First-principles data

Crystal  Space group  Method  Remark  Magnetic moment [μB/formula unit]
WVS₃Se  P3m1, #156  HSE06  another spin order may be lower  1.00